Simulation summary

According to r2SCAN meta-GGA, PbTiO4 [I41md, tetragonal] has a maximum clamped-ion Pockels coefficient of 0.30 pm/V.

At the r2SCAN meta-GGA level, BaNdZn3GaO7 [P63mc, hexagonal] shows a maximum clamped-ion Pockels coefficient of 0.61 pm/V.

At the r2SCAN meta-GGA level, BaSrCaMoO6 [F-43m, cubic] shows a maximum clamped-ion Pockels coefficient of 0.13 pm/V and a real part of the refractive index of 2.09.